Computed values

CuAgGa₂Se₄ (space group I4̄)
functional: DFT (PBE)
unit cell volume: 388.8 Å³
number of formula units Z: 2
volume per atom: 24.30 Å³